crystal  space group  functional  elastic Debye temperature [K]
ordered In₀.₄Ga₀.₆N  No. 44  PET-OMat-S (machine-learned potential)  495.4